{"compound": "La2Pt4Ga3Bi", "space_group": "P-4m2, no. 115", "method": "r2SCAN", "spectral width of the indefinite-permittivity range [eV]": 0.00, "mean ε2 over 800–2500 nm (interband only, no Drude term)": 41}
{"compound": "Eu2Sc2Sn2O", "space_group": "I4/mmm, no. 139", "system": "151Eu Mössbauer effect", "method": "r2SCAN", "isomer shift (IS) at the Eu site relative to EuF3 [mm/s]": -9.3, "quadrupolar coupling constant at the Eu nucleus [mm/s]": 4.49, "electric field gradient (EFG) V_zz at europium nuclei [×10²¹ V/m²]": 3.57, "Eu quadrupolar asymmetry parameter η_Q": 0.00}
{"compound": "WO3", "space_group": "P-421m, no. 113", "system": "substitutional Au on the W site (AuW), 12.5% Au", "method": "EV93", "maximum local spin moment [μ_B]": 0.095}
{"compound": "(0001)-oriented LaIr3Ge2 surface", "space_group": "P6/mmm, no. 191", "method": "r2SCAN", "remark": "perhaps lowered by a distortion", "surface energy [J/m^2]": 1.58}
{"compound": "tetragonal MnFeAs", "method": "r2SCAN", "remark": "the magnetic order is undecided", "net magnetic moment μ [μB per atom]": 0.93}
{"compound": "Al2GeTe4", "space_group": "I-4, no. 82", "method": "r²SCAN+SOC", "remark": "The undoped crystal's own electrons and holes change the coefficient by 10 μV/K or more up to 10¹⁸ per cm³ at 600 K and up to 10¹⁹ at 900 K, and the second set's often at heavier doping and lower temperature too. Those values hang on the gap, and on giving electrons and holes the same relaxation time. r2SCAN usually makes a gap too narrow. HSE06 gives these bands a gap of 0.88 eV", "undoped electrical conductivity over relaxation time along the a axis at 300 K [×10¹⁸ per Ω m s]": 3.5e-05, "undoped electrical conductivity over relaxation time along the a axis at 600 K [×10¹⁸ per Ω m s]": 0.038, "undoped electrical conductivity over relaxation time along the a axis at 900 K [×10¹⁸ per Ω m s]": 0.48, "intrinsic σ/τ along c at 300 K [×10¹⁸ per Ω m s]": 4.9e-06, "intrinsic σ/τ along c at 600 K [×10¹⁸ per Ω m s]": 0.0044, "intrinsic σ/τ along c at 900 K [×10¹⁸ per Ω m s]": 0.050}
{"compound": "CaGeSe2", "space_group": "Pm, no. 6", "method": "r²SCAN+SOC", "remark": "The undoped crystal's own electrons and holes change the coefficient by 10 μV/K or more up to 10¹⁸ per cm³ at 900 K, and the second set's often at heavier doping and lower temperature too. Those values hang on the gap, and on giving electrons and holes the same relaxation time. r2SCAN usually makes a gap too narrow. HSE06 gives these bands a gap of 1.05 eV", "S (undoped, τ ∝ 1/DOS, 600 K) [μV/K]": -132, "S (undoped, τ ∝ 1/DOS, 900 K) [μV/K]": -192}
{"compound": "H8Ni3P2O12", "space_group": "P21/c, no. 14", "method": "HSE06", "lowest optical phonon frequency at Γ (imaginary shown as negative) [1/cm]": 89.09}
{"compound": "V5CAs3", "space_group": "P63/mcm, no. 193", "method": "r2SCAN", "electric field gradient (EFG) V_zz at carbon nuclei [×10²¹ V/m²]": -0.06, "C quadrupolar asymmetry parameter η_Q": 0.00, "electric field gradient (EFG) V_zz at arsenic nuclei [×10²¹ V/m²]": 12.5, "As quadrupolar asymmetry parameter η_Q": 0.64, "As quadrupolar coupling constant C_Q (absolute value) [MHz]": 93.8, "frequency of the uppermost As NQR line [MHz]": 50.0}
{"compound": "La6Co13Sn", "space_group": "I4/mcm, no. 140", "method": "r2SCAN", "formation energy per atom [eV/atom]": -0.13}
{"compound": "Tl2Cu2Hf3Se8", "space_group": "C2/m, no. 12", "method": "r²SCAN+rVV10", "E above hull [meV/atom]": 0.0, "crystal binding energy relative to isolated atoms [eV/atom]": 4.75, "ρ_calc [g/cc]": 7.86, "heat of formation with spin-orbit effects included [eV/atom]": -1.087}
{"compound": "Zr2PS2", "space_group": "R-3m", "method": "r²SCAN+rVV10", "L*": 58, "a*": 13, "CIELAB b*": -6, "chroma in the CIE L*a*b* colour space": 14}